First-principles data

DFT-r2SCAN gives lithium hexatitanate (Li2Ti6O13) (No. 12) a vibrational contribution to the entropy at 100 K of 67 J/(mol K), a vibrational contribution to the entropy at 200 K of 214 J/(mol K), a vibrational contribution to the entropy at 298 K of 351 J/(mol K), a vibrational contribution to the entropy at 600 K of 657 J/(mol K) and a vibrational contribution to the entropy at 1000 K of 909 J/(mol K).

PBEsol+DMFT predicts that D022 VPt3 (I4/mmm) (+1% biaxial strain in the (100) plane) has a Sommerfeld coefficient of 17.604 mJ/(mol K²).

PET-OMat, harmonic, at constant volume, on a structure that the potential relaxed and DFT didn't predicts that BaMnSc2S5 (Pnnm) has a lattice specific heat Cv at 298 K (harmonic phonons, ML potential) of 207.9 J/(mol K).

r²SCAN+rVV10, quasi-harmonic to first order, at constant pressure, with the electrons' part, if any gives V2SnI6 (No. 162) a constant-pressure heat capacity Cp at 300 K computed with the r2SCAN functional of 222.3 J/(mol K).

DFT-r2SCAN predicts that Sn2GaIn6 (No. 12) has a cohesive energy Ec of 2.57 eV atom⁻¹, an electronic density of states at the Fermi level N(EF) of 0.39 per eV per atom, a γ_band of 8.19 mJ/(mol K²), a crystallographic density Dx of 7.07 g/cm³ and an E_form (SOC) of 0.074 eV atom⁻¹.

DFT-r2SCAN predicts that CuCaBaGe3 (No. 69) has an E_hull of 43 meV per atom, a cohesive energy Ec of 3.83 eV atom⁻¹, an electronic density of states at the Fermi level N(EF) of 0.19 per eV per atom, a γ_band of 2.70 mJ/(mol K²) and a crystallographic density Dx of 5.23 g/cm³.

r²SCAN+rVV10 predicts that NiNb2Se2S4 (No. 12) has a vibrational contribution to the entropy at 50 K of 19.8 J/(mol K), a vibrational contribution to the entropy at 100 K of 69.3 J/(mol K), a vibrational contribution to the entropy at 200 K of 169.2 J/(mol K), a vibrational contribution to the entropy at 298 K of 244.8 J/(mol K), a vibrational contribution to the entropy at 600 K of 392.4 J/(mol K) and a vibrational contribution to the entropy at 1000 K of 504.9 J/(mol K).

a learned potential, harmonic, on a structure that the potential relaxed and DFT didn't predicts that bismuth trioxide (Bi2O3) (No. 143) has an edge ratio ν_high/ν_low of the lowest-lying vibrational band gap predicted by an ML potential (1 for a gapless spectrum) of 1, a zero-point energy from a machine-learned potential of 47.4 meV per atom and a vibrational entropy at 298 K from a machine-learning potential of 145.5 J/(mol K). Experiment gives Bi2O3 (monoclinic, P21/c) a standard entropy of 151.5 J/(mol K) (298 K).

PBEsol+DMFT gives PtIrRuV (No. 47) a Sommerfeld coefficient of 5.092 mJ/(mol K²).

DFT-r2SCAN gives Y2WO6 (P212121) a vibrational contribution to the entropy at 50 K of 11.7 J/(mol K), a vibrational contribution to the entropy at 100 K of 45.0 J/(mol K), a vibrational contribution to the entropy at 200 K of 116.1 J/(mol K), a vibrational contribution to the entropy at 298 K of 178.2 J/(mol K), a vibrational contribution to the entropy at 600 K of 312.3 J/(mol K) and a vibrational contribution to the entropy at 1000 K of 421.2 J/(mol K). As measured, Y2WO6 (P2/c) has a standard entropy of 155 J/(mol K).

r²SCAN, harmonic, at constant volume gives bismuthyl fluoride (BiOF) (No. 82) a harmonic heat capacity CV at 298 K (r2SCAN) of 65.4 J/(mol K).

r²SCAN+rVV10 gives FrAmSe2 (R-3m) an E_hull of 0.0 meV per atom, an electronic density of states at the Fermi level N(EF) of 0.66 per eV per atom, a γ_band of 6.24 mJ/(mol K²), a crystallographic density Dx of 7.52 g/cm³ and an E_form (SOC) of -1.758 eV atom⁻¹.

PBEsol+DMFT predicts that IrMoTaV (No. 216) has a Sommerfeld coefficient of 10.096 mJ/(mol K²).

PBEsol+DMFT gives In2Ni2Co2CdMg (No. 115) a Sommerfeld coefficient of 27.448 mJ/(mol K²).

DFT-r2SCAN predicts that Zn4AuPd (No. 12) has an E_hull of 31 meV per atom, a cohesive energy Ec of 2.53 eV atom⁻¹, an electronic density of states at the Fermi level N(EF) of 0.25 per eV per atom, a γ_band of 3.60 mJ/(mol K²), a crystallographic density Dx of 10.77 g/cm³ and an E_form (SOC) of -0.301 eV atom⁻¹.

DFT-r2SCAN gives W3Mo (P2/m) an E_hull of 5 meV per atom, a cohesive energy Ec of 7.38 eV atom⁻¹, an electronic density of states at the Fermi level N(EF) of 0.42 per eV per atom, a γ_band of 3.96 mJ/(mol K²), a crystallographic density Dx of 16.96 g/cm³ and an E_form (SOC) of 0.007 eV atom⁻¹.

DFT-r2SCAN gives Hf4CN (I41md) an E_hull of 38 meV per atom, a cohesive energy Ec of 7.35 eV atom⁻¹, an electronic density of states at the Fermi level N(EF) of 0.42 per eV per atom, a γ_band of 6.00 mJ/(mol K²), a crystallographic density Dx of 12.95 g/cm³ and an E_form (SOC) of -1.044 eV atom⁻¹.

DFT-r2SCAN predicts that PdRhLaP2 (No. 129) has an E_hull of 0.0 meV per atom, a cohesive energy Ec of 5.26 eV atom⁻¹, an electronic density of states at the Fermi level N(EF) of 0.36 per eV per atom, a γ_band of 4.30 mJ/(mol K²) and a crystallographic density Dx of 7.80 g/cm³.

DFT-r2SCAN predicts that Pd5Ir (No. 65) has an E_hull of 100 meV per atom, a cohesive energy Ec of 4.50 eV atom⁻¹, an electronic density of states at the Fermi level N(EF) of 1.51 per eV per atom, a γ_band of 21.30 mJ/(mol K²), a crystallographic density Dx of 13.56 g/cm³ and an E_form (SOC) of 0.083 eV atom⁻¹.

r²SCAN+rVV10 gives glassy Si–Y–Sr–O (24.3 at.% Si, 8.6 at.% Y, 2.9 at.% Sr and 64.3 at.% O) (remark: a learned potential made the glass) a phonon entropy at 300 K of 2.00 k_B per atom and a ZPVE of 91.4 meV per atom.

PET-MAD, harmonic, on a structure that the potential relaxed and DFT didn't predicts that ZnAg4S3 (No. 4) has an edge ratio ν_high/ν_low of the lowest-lying vibrational band gap predicted by an ML potential (1 for a gapless spectrum) of 1, a zero-point energy from a machine-learned potential of 25.6 meV per atom and a vibrational entropy at 298 K from a machine-learning potential of 347.2 J/(mol K).

r²SCAN+U+rVV10 gives PdCuTlCl5 (No. 15) an E_hull of 61 meV per atom, an electronic density of states at the Fermi level N(EF) of 0.18 per eV per atom, a γ_band of 3.52 mJ/(mol K²), a crystallographic density Dx of 4.71 g/cm³ and an E_form (SOC) of -0.748 eV atom⁻¹.

r²SCAN+U gives Mn5Sr5O13 (No. 83) a molar heat capacity at constant volume at 50 K of 67 J/(mol K), a molar heat capacity at constant volume at 100 K of 202 J/(mol K), a molar heat capacity at constant volume at 200 K of 382 J/(mol K), a molar heat capacity at constant volume at 298 K of 465 J/(mol K), a molar heat capacity at constant volume at 600 K of 540 J/(mol K) and a molar heat capacity at constant volume at 1000 K of 561 J/(mol K).

DFT-r2SCAN predicts that NdRhIn5 (P4/mmm) has an E_hull of 0.0 meV per atom, an electronic density of states at the Fermi level N(EF) of 0.26 per eV per atom, a γ_band of 4.34 mJ/(mol K²) and a crystallographic density Dx of 8.30 g/cm³.

PBEsol+DMFT gives La4NiPdN4 (Cmmm) a Sommerfeld coefficient of 0.71 mJ/(mol K²).

DFT-r2SCAN predicts that Zr6Sb2As (No. 38) has an E_hull of 10 meV per atom, a cohesive energy Ec of 5.52 eV atom⁻¹, an electronic density of states at the Fermi level N(EF) of 0.91 per eV per atom, a γ_band of 19.35 mJ/(mol K²), a crystallographic density Dx of 7.35 g/cm³ and an E_form (SOC) of -0.843 eV atom⁻¹.

PBEsol+DMFT gives Ni4AuHf (No. 216) a Sommerfeld coefficient of 13.368 mJ/(mol K²).

DFT-r2SCAN gives AuPd6La2B (No. 12) an E_hull of 34 meV per atom, a cohesive energy Ec of 4.91 eV atom⁻¹, an electronic density of states at the Fermi level N(EF) of 0.27 per eV per atom, a γ_band of 6.3 mJ/(mol K²), a crystallographic density Dx of 9.81 g/cm³ and an E_form (SOC) of -0.704 eV atom⁻¹.

PBEsol+DMFT gives Cr4Al2SiC (P-6m2) (at 6 GPa) a Sommerfeld coefficient of 33.320 mJ/(mol K²).

DFT-r2SCAN predicts that Ba3AuZn3 (C2/m) has an E_hull of 50 meV per atom, a cohesive energy Ec of 2.32 eV atom⁻¹, an electronic density of states at the Fermi level N(EF) of 0.77 per eV per atom, a γ_band of 12.67 mJ/(mol K²), a crystallographic density Dx of 6.07 g/cm³ and an E_form (SOC) of -0.337 eV atom⁻¹.

PBEsol+DMFT gives ZrV3S5Te3 (No. 156) (lattice fixed to that of Hf3ZrS5Te3) a Sommerfeld coefficient of 191.5 mJ/(mol K²).

DFT-r2SCAN predicts that La3Mg2Au3In (Amm2) has an E_hull of 0.0 meV per atom, a cohesive energy Ec of 3.87 eV atom⁻¹, an electronic density of states at the Fermi level N(EF) of 0.70 per eV per atom, a γ_band of 14.76 mJ/(mol K²), a crystallographic density Dx of 8.52 g/cm³ and an E_form (SOC) of -0.800 eV atom⁻¹.